{"compound": "MnNiNd2O6", "space_group": "#14", "system": "for T = 600 K", "method": "r2SCAN+U", "50% quantile of the κL-weighted phonon frequency distribution [cm⁻¹]": 56, "90% quantile of the κL-weighted phonon frequency distribution [cm⁻¹]": 205}
{"compound": "Au4Cu3Pd", "space_group": "#123", "system": "(103) face", "method": "r2SCAN meta-GGA", "surface energy per unit area [J m⁻²]": 1.22}
{"compound": "Nb8PtS20", "space_group": "#12", "method": "r2SCAN+rVV10", "calculated E_gap [eV]": 0.00}
{"compound": "CsRb2MnO4", "space_group": "I-42m", "method": "r2SCAN+U", "cell volume per atom [Å³ per atom]": 21.5}
{"compound": "AgInCr4Se8", "space_group": "F-43m", "method": "r2SCAN meta-GGA", "vibrational free energy at 50 K [meV/atom]": 31, "vibrational free energy at 100 K [meV/atom]": 27, "vibrational free energy at 200 K [meV/atom]": 8, "vibrational free energy at 298 K [meV/atom]": -22, "vibrational free energy at 600 K [meV/atom]": -156, "vibrational free energy at 1000 K [meV/atom]": -394}
{"compound": "CrAuGeS3", "space_group": "#63", "method": "r2SCAN meta-GGA", "EFG tensor eigenvalue Vzz for Cr [×10²¹ V/m²]": 5.07, "asymmetry parameter of the electric field gradient at Cr": 0.24, "abs(CQ) for Cr [MHz]": 18.4, "highest ν_NQR(Cr) [MHz]": 9.28, "EFG tensor eigenvalue Vzz for Ge [×10²¹ V/m²]": -7.76, "asymmetry parameter of the electric field gradient at Ge": 0.95}
{"compound": "SnHfSr2O6", "space_group": "#14", "system": "electron transport", "method": "r2SCAN+SOC", "thermopower at 300 K for a doping level of 1e+18 cm⁻³ [μV/K]": -380, "thermopower at 300 K for a doping level of 1e+19 cm⁻³ [μV/K]": -193, "thermopower at 300 K for a doping level of 1e+20 cm⁻³ [μV/K]": -88, "thermopower at 300 K for a doping level of 1e+21 cm⁻³ [μV/K]": -40}
{"compound": "Cd3BeTe4", "space_group": "P-43m", "method": "r2SCAN+rVV10", "density of states effective mass for electrons [m0]": 0.13, "effective DOS Nc (T = 300 K) [cm⁻³]": 1.2e+18, "energy offset of the second conduction band from the first [eV]": 0.80, "effective mass of a hole (m*h) [m0]": 0.75, "m*_DOS,h [m0]": 2.7, "valence band effective density of states Nv at 300 K [cm⁻³]": 1.1e+20}